Simulation summary

## BaCuAs (space group P-6m2)
HSE06 results
remark: without LO-TO splitting
top zone-centre optical mode: 177 1/cm